Computed values

r²SCAN run on hexagonal Dy-Ni-Tl compound DyNiTl (P-62m) finished: ρ = 11.68 g/cm3, decomposition energy (negative if stable) = 36 meV/atom, DOS at E_F = 0.91 per eV per atom
r²SCAN+U run on CsLiPuBr6 (P-31c) finished: μ_Pu = 4.03 Bohr magnetons, μ_Br = -0.04 Bohr magnetons
r²SCAN run on orthorhombic Ca-Rh-Sn compound Ca₂Rh₂Sn (Immm) finished: DOS(E_F) = 0.64 per eV per atom
r²SCAN+rVV10 run on Mo (100)–1L PtS₂ interface (remark: the sheet didn't stay whole) finished: unrelaxed work of separation W_sep = 3.944 J/m², vertical distance between the monolayer and the surface = 1.883 angstrom, work function Φ of the contact = 3.916 eV, vacuum level change (sheet-covered minus bare surface) = 1.634 eV